First-principles data

Crystal; Space group; Theory; Result
HfTaGe2; P4/mmm, #123; MACE-MPA-0 (machine-learned potential); volume of the unit cell (Z = 1) 74.80 Å³
WB2S4; P3; r2SCAN+rVV10; "conventional cell volume 793.3 Å³; number of atoms in the cell 49"
IrCu6; R-3m, #166; SevenNet-l3i5 (machine-learned potential); "unit-cell volume (hexagonal axes) 261.3 Å³; number of atoms in the cell 21; volume per atom 12.44 Å³"
CaPb3Ge2O8; C2; HSE06 hybrid DFT; "volume of the unit cell 434.2 Å³; number of formula units Z 2"